DFT results

1. HoCoC₂ (Amm2): r²SCAN superconducting transition temperature for μ* = 0.10 without 4f moments 0.00 K, superconducting transition temperature for μ* = 0.16 without 4f moments 0.00 K